Calculated properties

According to SevenNet-0 (machine-learned potential), Y2Nb2SiO9 [C2/m, monoclinic] (remark: without LO-TO splitting) has a highest zone-center phonon frequency of 1000 cm-1.
At the r2SCAN+rVV10 with HSE06 band edges level, Pa-3 MgTe2(110) on Pm-3m BaSnO3(110) shows a valence offset (film less substrate) of 2.82 eV and a conduction offset (film less substrate) of 1.98 eV.
At the DFT (r2SCAN) level, WCr10 [C2/m] shows a volume of 12 Å³/atom.
According to r2SCAN+rVV10, TmIn3(110)/cubic zinc sulfide (110) has a shortest distance across of 2.58 Å and an interface dipole of -0.879 eV.
At the DFT (r2SCAN) level, Ti8TaNb6 [R-3, rhombohedral] shows an elastic constant (C15) of 4.1 GPa.
According to HSE06 with spin–orbit coupling, holes in Ba2AgScO4 [P4/mmm, tetragonal] has a Seebeck coefficient at 300 K (doping 1e+18 per cm³) of 520 μV/K, a Seebeck coefficient at 300 K (doping 1e+19 per cm³) of 328 μV/K, a Seebeck coefficient at 300 K (doping 1e+20 per cm³) of 175 μV/K and a Seebeck coefficient at 300 K (doping 1e+21 per cm³) of 115 μV/K.
According to r2SCAN+rVV10, BaPb2O2S [P21/m] has an electron density of states mass of 1.8 m_e, an effective density of conduction states at 300 K of 5.8e+19 per cm³, a distance to the next conduction band of 0.16 eV, a hole mass of 1.1 m_e, a hole density of states mass of 1.9 m_e and an effective density of valence states at 300 K of 6.7e+19 per cm³.
At the DFT (r2SCAN) level, MnCu2Zn6 [C2/m, monoclinic] shows a states at the Fermi level of 0.32 per eV per atom.
According to DFT (PBEsol), La2PtPdP2 [P-6m2, hexagonal] (-1% biaxial strain in the (0001) plane) has a computed band gap of 0.0 eV.
According to hybrid DFT (HSE06), CoAsTe [P213] has a computed band gap of 1.0 eV.
At the DFT (r2SCAN) level, CoNb2S4 [Pnnm, orthorhombic] shows a volume of 17 Å³/atom.
According to DFT (r2SCAN), Ca2Co6P5 [I4/mmm, tetragonal] has an electrons per atom (filled shells, Co 3d) of 8.0, a band centre from the Fermi level (filled shells, Co 3d) of -2.28 eV, an electrons per atom (filled shells, P 3p) of 3.9 and a band centre from the Fermi level (filled shells, P 3p) of -5.11 eV.